TaRu3 (0001) surface (space group P-6m2); r2SCAN (remark: on the second side of (0001), next to Ru); dissociation barrier of adsorbed H2O (r2SCAN): 0.80 eV; r2SCAN H2O(g) dissociative chemisorption barrier: 0.29 eV; E_FS(H2O dissociation, adjacent fragments, r²SCAN): -1.01 eV; TS energy for H2O bond scission calculated with the r2SCAN meta-GGA: 0.29 eV
CdBeTe2 (space group I-42d), Te vacancy; r²SCAN+rVV10 with HSE06 band edges (remark: further charges may be stable); ZPL position for electron capture by a center of charge +2: 1.80 eV; d_FC (electron capture, initial charge state +2): 0.86 eV; average phonon energy for electron capture in charge state +2: 10 meV; lower bound to the Huang-Rhys S factor for electron capture at a centre in charge state +2: 87.4; classical energy barrier to non-radiative electron capture by the defect in charge state +2: 0.26 eV; luminescence peak if a centre of charge +2 captures an electron radiatively: 0.94 eV
ZnInGaO4 (space group R3m), Ag on Zn's site; HSE06; emission FWHM at 300 K for electron capture in charge state +1: 0.64 eV
Rb2SiS4 (space group C2/m); r²SCAN+rVV10; electron effective mass along b: 1.2 m_e; conduction-band effective mass 14° off the bc-plane normal: 1.3 m_e; electron m* at 14° relative to the c axis: 4.8 m_e
ordered Mg0.5Hg0.5S (space group R3m); r2SCAN (remark: signs depend on the cell's orientation); linear electrooptic coefficient r22 (electronic only): -3.23 pm/V; linear electrooptic coefficient r51 (electronic only): -0.42 pm/V; linear electrooptic coefficient r33 (electronic only): 2.87 pm/V; linear electrooptic coefficient r13 (electronic only): -0.39 pm/V
Y2MgCu3Ge4 (space group P-4m2); r2SCAN (remark: metallic, and in good metals electrons carry most of the heat); speed of longitudinal sound waves: 4.85 km/s; average sound velocity: 2.85 km/s; T_Debye: 325 K; minimum lattice thermal conductivity: 0.81 W/m·K
Ta (tantalum metal) (space group Im-3m), Co on a lattice site, on 1 of 32 sublattice sites; optB88-vdW (remark: doubtful); electronic density of states near the Fermi level (within about 0.4 eV): 1.233 states/eV per atom
W(111) (Pm-3n) on rhombohedral Ba2NF(0001); r²SCAN+rVV10 with HSE06 band edges (remark: this method failed a lab check: a barrier's change between two metals on one substrate); electron injection barrier: 1.22 eV; hole injection barrier: 0.622 eV
Fe7Ga (space group I4/mmm); PBEsol+DMFT at 600 K with a fixed double counting; magnetic-ion character at the poorer band edge in DMFT, set to 0 if gapless or if a wide band determines the gap: 0.00 %; average long-lived magnetic moment of the Fe atoms from DMFT: 1.74 μ_B
Li4AmAs2 (space group R-3m); r2SCAN; ρλ figure of merit along the worst transport axis: 117 ×10⁻¹⁶ Ω m²; transport spin polarization P_t: 100 %
LaSc5Rh4 (space group P4/mmm), neutral antisite Sc on the Rh sublattice (site 2 of 2), 40-atom supercell, referenced to the pure elements; r2SCAN; defect formation energy: 3.16 eV
CeRu4P12 (space group Im-3); r2SCAN; largest local spin moment inside an integration sphere: 0.69 μ_B
V3Sn on Si(110); r2SCAN; interface energy per unit area: -0.15 J m⁻²
Rb3NaTh2S6 (space group C2/m), calculated at 300 K; r²SCAN+rVV10; phonon frequency below which 50% of the heat is carried for a grain size of 100 nm: 43 cm-1; phonon frequency below which 90% of the heat is carried for a grain size of 100 nm: 100 cm-1
Ti2GeWC4 (space group Cm); HSE06; calculated band gap: 0.00 eV
La3Ga2Ge2 (space group C2/m); r2SCAN; colour parameter L*: 75; CIELAB red-green coordinate a*: -1; color parameter b*: 3; C* (CIELAB color): 3
HfZr6Rh2 (space group C2/m); r2SCAN; electric field gradient V_zz at Hf: -8.35 ×10²¹ V/m²; η_Q(Hf): 0.19; abs(C_Q) for Hf: 680 MHz; highest zero-field quadrupole resonance frequency of the Hf nuclei: 145 MHz; electric field gradient V_zz at Rh: -3.71 ×10²¹ V/m²; η_Q(Rh): 0.88
Mn2Pd4Au3 (space group C2/m); r2SCAN; magnetization M: 0.00 Bohr magnetons per atom
LaOsGe3 (space group I4mm); r2SCAN; imaginary part of the interband dielectric function at 3 eV: 16; imaginary part of the interband dielectric function at 5 eV: 11
C24H26Cl14N4Si (space group C2/m); r²SCAN+rVV10; density-of-states mass of conduction electrons: 10 m_e; N_C (300 K): 8.1e+20 per cm³; energy difference between the first and second conduction bands: 0.25 eV; hole mass: 14 m_e; hole density-of-states effective mass: 11 m_e; effective density of states in the valence band at 300 K: 8.9e+20 per cm³
CoPTe (010) surface (space group P21/c), 8.7 Å thick film; r2SCAN; average nearest-neighbour interatomic distance: 2.264 Å; extent of the slab's atomic coordinates along the surface normal: 7.577 Å; smallest interatomic separation: 2.091 Å
Ba2VO4 (space group Pnma); r²SCAN+U; density-of-states mass of conduction electrons: 4.6 m_e; N_C (300 K): 2.5e+20 per cm³; energy of the next same-spin conduction band above the lowest conduction band: 0.00 eV; energy of the opposite-spin conduction band minimum above the CBM: 0.59 eV; hole mass: 17 m_e; hole density-of-states effective mass: 14 m_e
YScZnIn (space group F-43m); r2SCAN; formation energy: -0.47 eV/atom
Mg2Ge2As3P (space group C2), electrons; r²SCAN + spin-orbit coupling; S (300 K, doping 1e+18 cm⁻³): -383 uV/K; S (300 K, doping 1e+19 cm⁻³): -250 uV/K; S (300 K, doping 1e+20 cm⁻³): -159 uV/K; S (300 K, doping 1e+21 cm⁻³): -67 uV/K